- Sc₂RuGa₃ (R3̄m, #166): r2SCAN meta-GGA unscreened plasma energy of free electrons 4.10 eV, least unscreened plasma energy over polarisations 3.64 eV, lowest plasmon 16.33 eV, plasmonic quality −ε1/ε2 at 633 nm 0.00, sunlight absorbed by an opaque piece 44 %, daylight through a 10 nm film 29 %
- V₄W₄Mo₃ (I4/mmm, #139): r2SCAN meta-GGA unscreened plasma energy of free electrons 6.54 eV, least unscreened plasma energy over polarisations 5.81 eV, lowest plasmon 15.45 eV, plasmonic quality −ε1/ε2 at 633 nm 0.08, sunlight absorbed by an opaque piece 35 %, daylight through a 10 nm film 18 %
- HfTa₂Ga₄ (I4/mmm, #139): r2SCAN meta-GGA unscreened plasma energy of free electrons 2.82 eV, least unscreened plasma energy over polarisations 2.66 eV, lowest plasmon 17.26 eV, sunlight absorbed by an opaque piece 45 %, daylight through a 10 nm film 25 %, width of hyperbolic range 0.00 eV
- Zr₂MnOs₃ (R3̄m, #166): r2SCAN meta-GGA unscreened plasma energy of free electrons 3.45 eV, least unscreened plasma energy over polarisations 3.34 eV, lowest plasmon 16.20 eV, sunlight absorbed by an opaque piece 37 %, daylight through a 10 nm film 14 %, width of hyperbolic range 0.00 eV
- Ti2NbMo3 (Imma): r2SCAN meta-GGA unscreened plasma energy of free electrons 6.11 eV, least unscreened plasma energy over polarisations 5.58 eV, lowest plasmon 10.98 eV, plasmonic quality −ε1/ε2 at 633 nm 0.11, sunlight absorbed by an opaque piece 31 %, daylight through a 10 nm film 22 %
- BaRh2GaAs (I4mm): r2SCAN meta-GGA unscreened plasma energy of free electrons 3.08 eV, least unscreened plasma energy over polarisations 2.65 eV, lowest plasmon 10.99 eV, plasmonic quality −ε1/ε2 at 633 nm 0.05, sunlight absorbed by an opaque piece 50 %, daylight through a 10 nm film 34 %
- ScMn2B2 (I4/mmm): r2SCAN meta-GGA unscreened plasma energy of free electrons 3.77 eV, least unscreened plasma energy over polarisations 2.32 eV, lowest plasmon 18.92 eV, sunlight absorbed by an opaque piece 46 %, daylight through a 10 nm film 15 %, width of hyperbolic range 0.00 eV
- MgAg2Zn9 (P6/mmm): r2SCAN meta-GGA unscreened plasma energy of free electrons 7.62 eV, lowest plasmon 11.15 eV, plasmonic quality −ε1/ε2 at 633 nm 0.80, sunlight absorbed by an opaque piece 20 %, daylight through a 10 nm film 12 %, width of hyperbolic range 0.00 eV
- Y3IrPtIn3 (P-6): r2SCAN meta-GGA unscreened plasma energy of free electrons 4.07 eV, least unscreened plasma energy over polarisations 3.56 eV, lowest plasmon 13.15 eV, plasmonic quality −ε1/ε2 at 633 nm 0.26, sunlight absorbed by an opaque piece 38 %, daylight through a 10 nm film 27 %
- La6MgIn5 (Cmmm): r2SCAN meta-GGA unscreened plasma energy of free electrons 2.46 eV, least unscreened plasma energy over polarisations 2.33 eV, lowest plasmon 11.36 eV, plasmonic quality −ε1/ε2 at 633 nm 0.06, sunlight absorbed by an opaque piece 40 %, daylight through a 10 nm film 21 %
- NiPdZnIn (F4̄3m, #216): r2SCAN meta-GGA unscreened plasma energy of free electrons 7.33 eV, lowest plasmon 12.56 eV, plasmonic quality −ε1/ε2 at 633 nm 0.12, sunlight absorbed by an opaque piece 34 %, daylight through a 10 nm film 35 %, mean interband ε2 from 800 to 2500 nm 5.3
- Ag₂Au₉Zn (P4/mmm, #123): r2SCAN meta-GGA unscreened plasma energy of free electrons 7.58 eV, least unscreened plasma energy over polarisations 7.42 eV, plasmonic quality −ε1/ε2 at 633 nm 4.4, sunlight absorbed by an opaque piece 19 %, daylight through a 10 nm film 59 %, width of hyperbolic range 0.00 eV
- Y₂Pd₂Al (C2/c, #15): r2SCAN meta-GGA unscreened plasma energy of free electrons 3.07 eV, least unscreened plasma energy over polarisations 2.45 eV, lowest plasmon 12.53 eV, plasmonic quality −ε1/ε2 at 633 nm 0.66, sunlight absorbed by an opaque piece 37 %, daylight through a 10 nm film 36 %
- NbAlB (Cmcm, #63): r2SCAN meta-GGA unscreened plasma energy of free electrons 4.75 eV, least unscreened plasma energy over polarisations 2.62 eV, lowest plasmon 20.45 eV, sunlight absorbed by an opaque piece 50 %, daylight through a 10 nm film 24 %, width of hyperbolic range 0.14 eV
- Sc2Rh5CuB2 (P4/mbm): r2SCAN meta-GGA unscreened plasma energy of free electrons 3.28 eV, least unscreened plasma energy over polarisations 2.46 eV, sunlight absorbed by an opaque piece 44 %, daylight through a 10 nm film 21 %, mean interband ε2 from 800 to 2500 nm 28
- Mn₂FeGe (F4̄3m, #216): r2SCAN meta-GGA unscreened plasma energy of free electrons 2.49 eV, sunlight absorbed by an opaque piece 46 %, daylight through a 10 nm film 21 %, mean interband ε2 from 800 to 2500 nm 35